Simulation summary

## MgMn$_2$O$_8$P$_2$ (#2)
r2SCAN+U results
separation of the two highest valence bands in the VBM spin channel: 0.20 eV

## LaCeAl2O6 (R32)
r2SCAN+U results
separation of the two highest valence bands in the VBM spin channel: 2.11 eV
separation of the valence-band edges of the two spin channels: 2.17 eV

## Mg2MnN2 (C2/m)
r2SCAN meta-GGA results
separation of the two highest valence bands in the VBM spin channel: 0.84 eV

## YCo$_2$CmO$_6$ (#26)
r2SCAN+U results
separation of the two highest valence bands in the VBM spin channel: 0.08 eV

## MnSn3Br6Cl2 (C2/m)
r2SCAN+U+rVV10 results
separation of the two highest valence bands in the VBM spin channel: 0.23 eV

## AuCs$_2$Cu$_2$I$_6$ (#12)
r2SCAN+rVV10 results
separation of the two highest valence bands in the VBM spin channel: 0.20 eV

## Au$_2$PaRb$_2$Te$_4$ (#12)
r2SCAN+rVV10 results
separation of the two highest valence bands in the VBM spin channel: 0.98 eV

## K$_2$CrCl$_5$·H$_2$O (#62)
r2SCAN+U results
separation of the two highest valence bands in the VBM spin channel: 0.00 eV

## CsFe$_2$I$_8$Tl (#147)
r2SCAN+U+rVV10 results
separation of the two highest valence bands in the VBM spin channel: 0.01 eV

## Mn$_2$O$_7$Si$_2$ (#63)
r2SCAN+U results
separation of the two highest valence bands in the VBM spin channel: 0.00 eV

## Ba$_2$MgMo$_4$O$_{22}$Se$_4$ (#1)
r2SCAN+U results
separation of the two highest valence bands in the VBM spin channel: 0.09 eV
separation of the valence-band edges of the two spin channels: 1.47 eV

## Na$_4$O$_4$Pu (#12)
r2SCAN meta-GGA results
separation of the two highest valence bands in the VBM spin channel: 0.08 eV

## IrO$_6$RbTe (#149)
r2SCAN meta-GGA results
separation of the two highest valence bands in the VBM spin channel: 0.30 eV

## O$_{12}$Ru$_2$Sm$_5$ (#12)
r2SCAN meta-GGA results
separation of the two highest valence bands in the VBM spin channel: 0.12 eV

## Ac$_2$Te$_6$Tl$_3$U (#12)
r2SCAN+rVV10 results
separation of the two highest valence bands in the VBM spin channel: 0.00 eV

## Mg2FeWO6 (P1)
r2SCAN+U results
separation of the two highest valence bands in the VBM spin channel: 1.12 eV